Calculated properties

GGA-PBEsol gives Hg1 Mg1 Se3 Te1 Zn2 in Cm a volume of the conventional unit cell of 419.0 Å³, a number of formula units Z of 2 and a volume per atom of 26.18 Å³.

MACE-MPA-0 (machine-learned potential) predicts that ilmenite-type ZnTiO3 in R-3 has a volume of the unit cell (hexagonal axes, 30 atoms) of 321.9 Å³ and a volume per atom of 10.73 Å³.